Task: estimate the PBEsol result for Hf3TiAlSi3 in Pm.
Answer: cell volume 133.5 Å³ and number of atoms in the cell 8

Q: What does r2SCAN give for ZrTi3MoC4 in Cm?
A: The cell volume is 213.9 Å³ and the number of formula units Z is 2.

Q: What does SevenNet-0 (machine-learned potential) give for delafossite silver indium oxide?
A: The cell volume (hexagonal axes, 12 atoms) is 185.1 Å³.

Task: estimate the PBEsol result for WTeO₆ in P2₁/c, No. 14.
Answer: cell volume 197.3 Å³, number of atoms in the cell 16 and volume per atom 12.33 Å³